Formula, Space group, System, Method, Remark, E_f [eV atom⁻¹]
YGa3, "Pm-3m, #221", -, r2SCAN, -, -0.54
LuNiC2, "Amm2, #38", -, BEEF-vdW, -, -0.27
TaRh9Sn2, "P4/mmm, #123", -, r2SCAN, -, -0.41
NaBa3RuIrO9, "P6_3mc, #186", -, r2SCAN, -, -2.06
HfSn4S9Se, "Cm, #8", -, HSE06+D3(BJ), doubtful: it includes the strain energy of another functional's geometry, -0.81
Ca2CuGe2, "C2/m, #12", -, MACE-MPA-0 (machine-learned potential), -, -0.55
AlSnSe, R-3m, -, r2SCAN+rVV10, -, -0.38
KLiPaCl6, "P-31c, #163", -, r2SCAN+rVV10, -, -2.27
Hf3Nb3Sn2, "R-3, #148", "(2,2) superlattice", r2SCAN, -, -0.24
C18S2F10, "P-1, #2", -, r2SCAN+rVV10, -, -0.57
Rh4Au2Ni5, P-1, -, HSE06, doubtful: the cell isn't fully relaxed, -0.07
BiNbNiSe3, "P2_1/m, #11", -, r2SCAN, -, -0.56
VTaMoMn, "P4_2/mmc, #131", -, LDA, doubtful: it includes the strain energy of another functional's geometry, -0.13
Pt5Cu, Cmmm, -, PBEsol, -, -0.08
A15 molybdenum, -, -, r2SCAN, -, 0.11
titanium aluminum carbide 312 MAX phase, -, -, RPBE, -, -0.75